formula; space group; case; theory; result
Ga4RuNi2La; #166; -; r2SCAN; "reflectivity at 450 nm 49 %; reflectivity at 550 nm 48 %; reflectivity at 633 nm 51 %; reflectivity at 650 nm 51 %"
Th2LaLiN4; #63; -; r2SCAN; energy separation between the two highest valence bands 0.02 eV
C4H3CuI2N2; P21/c; -; r²SCAN+rVV10; "effective electron mass at 4° to the c direction 1.6 m0; electron effective mass along [010] 6.3 m0; mn* at 4° to the bc-plane normal 9.6 m0"
CrCuBaSe3; #11; -; r2SCAN; ΘCW 215 K
U3PbTl3Se8; #166; -; r²SCAN+rVV10; formation energy -1.11 eV atom⁻¹
ZnLu2La; #99; -; PET-OMat-S (machine-learned potential); "arithmetic mean of the Voigt and Reuss shear moduli 22.93 GPa; E_Hill 58.57 GPa; single-crystal elastic constant C11 69.35 GPa; single-crystal elastic constant C12 27.59 GPa; single-crystal elastic constant C13 35.32 GPa; single-crystal elastic constant C33 58.61 GPa"
RhNiMn6; #123; -; r2SCAN; "occupation n_3d per Mn atom 5.6; centroid of the occupied Mn 3d PDOS (EF = 0) -3.42 eV; occupation n_3d per Ni atom 8.9; centroid of the occupied Ni 3d PDOS (EF = 0) -2.36 eV; occupation n_4d per Rh atom 8.5; centroid of the occupied Rh 4d PDOS (EF = 0) -3.02 eV"
Al3FeSi2; #108; Co substitutional on Fe (CoFe), 1 of 4 replaced; LDA; electronic density of states near the Fermi level (within about 0.4 eV) 0.236 states/eV per atom
Li2CsF3; #63; -; r2SCAN; formation energy -3.02 eV atom⁻¹
Bi2Cs3Br6Cl3; #164; -; r²SCAN+rVV10 shifted to the HSE06 gap; "E_onset (direct absorption, α = 1/μm) 3.39 eV; calculated absorption edge offset above Eg 0.07 eV; E_onset (direct absorption, α = 10/μm) 3.77 eV; direct-transition absorption coefficient α(589 nm) 0.00 per μm; ideal solar cell efficiency for a 0.5 μm thick absorber with direct absorption only 1.7 %"
AgBC4PN3; #160; +1.2% uniaxial strain parallel to [11-20]; HSE06; "unit-cell parameter c 10.82 Å; density 1.903 g cm⁻³; mean nearest-neighbor separation 1.380 Å; shortest N–X distance (X in the first shell) 1.151 Å; maximum distance from N to its first-shell neighbors 1.152 Å; mean transverse strain ε_trans -0.497 %"
Y6Si2AsSe3; C2/m; -; r2SCAN; worst-axis resistivity scaling figure of merit ρ0 × λ 47.1 ×10⁻¹⁶ Ω m²